HSE06 with spin-orbit coupling where it matters, at 300 K run on O6 Sc3 Y1 [Ia-3, No. 206], carriers: electrons finished: conduction-band DOS effective mass from HSE06 = 1.04 m0